Computed values

Formula  Space group  System  Method  Remark  Result
Ir<sub>3</sub>Rh<sub>5</sub>  P4/mmm  (110) facet, 3.8 Å thin film  optB88-vdW  -  density of states within about 0.2 eV of the Fermi level 2.027 states/eV per atom
Pd<sub>3</sub>CuGa<sub>2</sub>  Ibam  (010) facet, 19.7 Å thin film  HSE12s  doubtful  density of states within about 0.2 eV of the Fermi level 0.268 states/eV per atom
Zr<sub>2</sub>Ni<sub>4</sub>GaSb  P-3m1  +1% strain applied along the [1-100] axis  HSE06  -  density of states within about 0.2 eV of the Fermi level 0.411 states/eV per atom; energy relative to the unstrained cell 0.888 meV/atom; uniaxial stress, positive in tension 1.900 GPa
BaCoNiAs2  I-4m2  on the lattice of BaCoNiP2  LDA  -  density of states within about 0.2 eV of the Fermi level 0.993 states/eV per atom; spin polarisation near the Fermi level -8.29 %; largest spin moment on one atom 0.303 μB
NbZn<sub>2</sub>Ga  P4/mmm  -1.5% strain applied along the [100] axis  PBEsol  -  density of states within about 0.2 eV of the Fermi level 0.213 states/eV per atom; mean Fermi velocity 7.463 10⁵ m/s; energy relative to the unstrained cell 2.141 meV/atom; uniaxial stress, positive in tension -3.053 GPa
Co<sub>2</sub>Al<sub>3</sub>  P-3m1  -  r2SCAN  -  density of states within about 0.2 eV of the Fermi level 0.756 states/eV per atom
Mg<sub>2</sub>CdY<sub>3</sub>Cu<sub>3</sub>  Amm2  under biaxial strain of -1.5% in the (001) plane  HISS  -  density of states within about 0.2 eV of the Fermi level 0.606 states/eV per atom; energy relative to the unstrained cell 3.261 meV/atom; mean in-plane stress, positive in tension -1.568 GPa
Hf<sub>2</sub>WPd  P4/mmm  +4.5% strain along the [110] axis, no transverse cell relaxation  rev-vdW-DF2  -  density of states within about 0.2 eV of the Fermi level 0.740 states/eV per atom; mean Fermi velocity 4.113 10⁵ m/s; energy relative to the unstrained cell 28.03 meV/atom; uniaxial stress, positive in tension 10.23 GPa
Hf<sub>2</sub>RuRh  Fm-3m  keeping the Ti<sub>2</sub>RuRh lattice  SCAN  -  density of states within about 0.2 eV of the Fermi level 0.599 states/eV per atom; mean Fermi velocity 5.307 10⁵ m/s
NiTi  P2<sub>1</sub>/m  (100) facet, 5.6 Å thin film  r2SCAN  -  density of states within about 0.2 eV of the Fermi level 0.929 states/eV per atom
ThCr2Si2-type LaNi<sub>2</sub>As<sub>2</sub>  -  under biaxial strain of +1.5% in the (001) plane  r2SCAN  -  density of states within about 0.2 eV of the Fermi level 0.431 states/eV per atom; energy relative to the unstrained cell 2.032 meV/atom; mean in-plane stress, positive in tension 1.596 GPa
Sc4PAsBi2  P2/m  -3% biaxial strain in the (010) plane  HSE06  -  density of states within about 0.2 eV of the Fermi level 0.148 states/eV per atom
MgPd2As  -  (001) film, about 8 Å thick (on the ordered crystal's own axes)  PBEsol  -  density of states within about 0.2 eV of the Fermi level 0.460 states/eV per atom
BaPt<sub>4</sub>Al  F-43m  -  LDA (VWN)  -  density of states within about 0.2 eV of the Fermi level 0.322 states/eV per atom
RhCu<sub>4</sub>Al<sub>5</sub>  C2/m  under biaxial strain of +3% in the (010) plane  r²SCAN+rVV10  -  density of states within about 0.2 eV of the Fermi level 0.274 states/eV per atom; energy relative to the unstrained cell 20.14 meV/atom; mean in-plane stress, positive in tension 7.209 GPa
Mg2ZrRh  I4/mmm  (100) surface, 8.6 Å film  HISS  -  density of states within about 0.2 eV of the Fermi level 0.605 states/eV per atom
AgCu<sub>2</sub>Al<sub>3</sub>  P-3m1  -  PBEsol  -  density of states within about 0.2 eV of the Fermi level 0.342 states/eV per atom; Drude plasma energy (mean over directions) 6.938 eV; Drude plasma energy (in the basal plane) 6.897 eV; Drude plasma energy (along c) 7.021 eV; resistivity times mean free path, ρλ (mean over directions) 9.434 10⁻¹⁶ Ω m²; resistivity times mean free path, ρλ (in the basal plane) 9.532 10⁻¹⁶ Ω m²
Fe2AlGe  Fm-3m  -  LDA  -  density of states within about 0.2 eV of the Fermi level 0.856 states/eV per atom; mean Fermi velocity 3.050 10⁵ m/s; largest spin moment on one atom 0.000 μB
V<sub>5</sub>Pd  P4/mmm  -  HSE06  -  density of states within about 0.2 eV of the Fermi level 0.681 states/eV per atom; elastic constant C11 314.0 GPa; elastic constant C12 161.2 GPa; elastic constant C13 153.2 GPa; elastic constant C33 311.8 GPa; elastic constant C44 -87.55 GPa
In<sub>2</sub>PdNi  P4/mmm  -  PBEsol  -  density of states within about 0.2 eV of the Fermi level 0.416 states/eV per atom; mean Fermi velocity 8.020 10⁵ m/s; shear modulus (Hill average) 37.32 GPa; Young's modulus (Hill average) 102.7 GPa; elastic constant C11 208.1 GPa; elastic constant C12 76.25 GPa
Au<sub>3</sub>Cu<sub>5</sub>  Cmmm  6 GPa  r2SCAN  -  density of states within about 0.2 eV of the Fermi level 0.276 states/eV per atom
ZnAl<sub>3</sub>  P-6m2  -  LDA  -  density of states within about 0.2 eV of the Fermi level 0.412 states/eV per atom; mean Fermi velocity 10.61 10⁵ m/s
PdNiIn<sub>3</sub>  P-3m1  (11-20) facet, 6.7 Å thin film  LDA  doubtful  density of states within about 0.2 eV of the Fermi level 0.480 states/eV per atom
BaCuGa<sub>3</sub>  I4mm  keeping the BaCuSn<sub>3</sub> lattice  r²SCAN+SOC  -  density of states within about 0.2 eV of the Fermi level 0.531 states/eV per atom